Computed values

r2SCAN run on Y3Rh4Ge13 (Pm-3n), Ge 3d core level, reference: germanium, in space group 227 finished: BE relative to EF = 29.03 eV, core-level shift = -0.33 eV, initial-state shift = 0.07 eV, relaxation contribution to the binding energy shift = -0.40 eV
r2SCAN run on Mo3Al2C (P4132), C 1s core level, reference: graphite, in space group 194 finished: BE relative to EF = 283.02 eV, core-level shift = -1.38 eV, initial-state shift = -0.06 eV, relaxation contribution to the binding energy shift = -1.31 eV